Q: What does r2SCAN meta-GGA give for AgPdYLa (space group F4̄3m, No. 216)?
A: The λ_dip (reflectance) is 460 nm and the minimum reflectance of the dip is 36 %.

Task: estimate the HSEsol result for Cd₁₂Ge₁₇B₈O₅₈ (space group P4̄, No. 81).
Answer: computed bandgap 3.89 eV
In experiments on Cd12Ge17B8O58 (phase not stated), the band gap is 4.27 eV (powder).

Task: estimate the DFT (PBEsol) result for L12 Ir₃Ti (space group Pm3̄m, No. 221) ((111) in-plane biaxial strain of +2%, no out-of-plane cell relaxation).
Answer: DOS within ~0.2 eV of EF 0.718 states/eV per atom, ⟨vF⟩ 4.630 10⁵ m/s, strain energy 27.06 meV per atom and mean biaxial stress (tension positive) 14.48 GPa

Task: estimate the r2SCAN meta-GGA result for Ca3YGa4 (space group P4/mmm).
Answer: λ_dip (reflectance) 670 nm and minimum reflectance of the dip 56 %

Q: What does r2SCAN meta-GGA give for Ta2NbSb (space group P42/mmc)?
A: The density of states at the Fermi level with spin-orbit coupling is 0.28 per eV per atom.

Task: estimate the HSE06 hybrid DFT result for C on Al's site next to La on Al's site in alpha-Al2O3 (space group R-3c) (remark: C_Al–La_Al(+3) may not be converged; the host may rearrange around C_Al–La_Al(+3); another spin is within 0.1 eV).
Answer: net magnetic moment of the defect with charge +3 0 μ_B

Q: What does r2SCAN meta-GGA give for RuNb₂B₂ (space group P4/mnc, No. 128)?
A: The intraband plasma frequency is 3.03 eV, the √⟨v_F²⟩ is 2.86 ×10⁵ m/s, the bulk resistivity × electron mean free path is 16.6 ×10⁻¹⁶ Ω m², the lowest free-carrier plasma energy is 3.02 eV, the plasma frequency along the direction where it is highest is 3.06 eV and the ρ0λ along the best axis is 16.4 ×10⁻¹⁶ Ω m².

Task: estimate the r2SCAN meta-GGA result for Hf2MoNi (space group Fm-3m).
Answer: Fermi-level DOS projected onto Hf 5d orbitals (per eV per Hf atom) 0.34, Fermi-level DOS projected onto Mo 4d orbitals (per eV per Mo atom) 0.37 and Fermi-level DOS projected onto Ni 3d orbitals (per eV per Ni atom) 0.57

Task: estimate the r2SCAN+rVV10 result for AlSr₂SbTe₅ (space group Cmc2₁, No. 36) (remark: without LO-TO splitting).
Answer: highest phonon wavenumber at q = 0 (without LO–TO splitting) 353 cm-1

Task: estimate the PET-OMat-S (machine-learned potential) result for Y4N2S2Se (space group C2/m).
Answer: lowest Γ-point phonon frequency excluding acoustic modes (imaginary reported as negative) 95.21 cm-1

Task: estimate the r2SCAN meta-GGA result for Cu₅Pd₆Se (space group Immm, No. 71).
Answer: N(EF) 0.32 per eV per atom

Q: What does r2SCAN+rVV10 give for C₁₃H₁₄N₂O₆ (space group P1, No. 1)?
A: The computed bandgap is 1.74 eV.

Q: What does r2SCAN meta-GGA give for RhNiMg₄La₂ (space group Amm2, No. 38)?
A: The N(EF) is 0.64 per eV per atom.

Task: estimate the optB88-vdW result for FeO4 (space group I-42m) (at 6 GPa).
Answer: average volume per atom 10.9 A^3/atom

Task: estimate the r2SCAN with HSE06 band edges result for Si_Sn in ordered MgSn₀.₅Si₀.₅P₂ (space group I4̄, No. 82) (under the most favorable growth conditions for the defect).
Answer: formation energy with the Fermi level at midgap 0.19 eV

Task: estimate the HSE06 hybrid DFT result for ordered Mg₀.₆Hg₀.₄Se (space group I4̄m2, No. 119) (remark: doubtful: it includes the strain energy of another functional's geometry).
Answer: formation energy -0.97 eV atom⁻¹